Computed values

According to r2SCAN meta-GGA, Y3Pd2Zn7 (space group R-3m) has a cell volume V (hexagonal axes) of 643.0 Å³ and a number of atoms in the cell of 36.